With PBEsol+DMFT, we obtain for TaTiW2 [P2/m] a γ of 11.800 mJ/(mol K²). Calculations on AgPtPdIrO<sub>6</sub> [No. 146] with PBEsol+DMFT yield a γ of 19.85 mJ/(mol K²). Calculations on Ru2Co2Ni5 [C2/m] with PBEsol+DMFT yield a γ of 77.391 mJ/(mol K²). With PBEsol+DMFT, we obtain for a SnRh<sub>8</sub>(001) slab [No. 139] (5.8 Å film) a γ of 52.722 mJ/(mol K²). Calculations on Cu<sub>2</sub>Ni<sub>2</sub>Co [No. 44] with PBEsol+DMFT yield a γ of 94.50 mJ/(mol K²). With PBEsol+DMFT, we obtain for Co<sub>2</sub>IrW [No. 63] (+1.6% biaxial strain in the (010) plane) a γ of 15.080 mJ/(mol K²). With PBEsol+DMFT, we obtain for NiCo [No. 166] (at 9 GPa) a γ of 30.38 mJ/(mol K²). With PBEsol+DMFT, we obtain for Li<sub>2</sub>Rh<sub>3</sub> [No. 166] a γ of 11.160 mJ/(mol K²). With PBEsol+DMFT, we obtain for LaPd2Ga [P63/mmc] a γ of 4.536 mJ/(mol K²). Calculations on Pd2SnSb [Amm2] with PBEsol+DMFT yield a γ of 3.416 mJ/(mol K²). Calculations on a PdNb<sub>3</sub>(010) slab [No. 65] (6.6 Å film) with PBEsol+DMFT yield a γ of 10.280 mJ/(mol K²). Calculations on NbBaAs<sub>2</sub>O<sub>8</sub> [No. 164] with PBEsol+DMFT yield a γ of 36.72 mJ/(mol K²). With PBEsol+DMFT, we obtain for a (0001) thin film of Ni<sub>3</sub>Ta (about 13 Å thick, with Fe for the outermost Ni) a γ of 32.912 mJ/(mol K²). Calculations on a (10-10) thin film of CuZr<sub>6</sub>As<sub>2</sub> (about 13 Å thick (on the ordered crystal's own axes), with Hf for the outermost Zr) with PBEsol+DMFT yield a γ of 15.642 mJ/(mol K²). With PBEsol+DMFT, we obtain for the (100) surface of Ni3GeSe4 [I-42m] (8.1 Å film) a γ of 19.480 mJ/(mol K²). With PBEsol+DMFT, we obtain for RhFe<sub>4</sub>Zr<sub>5</sub> [No. 123] a γ of 30.88 mJ/(mol K²). With PBEsol+DMFT, we obtain for AlMn<sub>3</sub>Ta<sub>2</sub> [No. 123] a γ of 31.032 mJ/(mol K²). With PBEsol+DMFT, we obtain for YTiO3 [R3c] a γ of 47.660 mJ/(mol K²). Calculations on Ni<sub>2</sub>Co<sub>6</sub>Ru [No. 71] with PBEsol+DMFT yield a γ of 123.39 mJ/(mol K²). Calculations on VZrSi [No. 189] with PBEsol+DMFT yield a γ of 26.397 mJ/(mol K²). Calculations on Cr<sub>3</sub>CAs [No. 63] with PBEsol+DMFT (remark: not the ground state) yield a γ of 47.535 mJ/(mol K²). Calculations on RhLaCd<sub>2</sub> [No. 63] with PBEsol+DMFT yield a γ of 5.768 mJ/(mol K²). Calculations on NiCo<sub>3</sub>AgNb [No. 160] (+1.5% biaxial strain in the (0001) plane, other dimensions held) with PBEsol+DMFT yield a γ of 46.410 mJ/(mol K²). With PBEsol+DMFT, we obtain for Ir<sub>2</sub>Fe [No. 12] (remark: not the ground state) a γ of 17.736 mJ/(mol K²).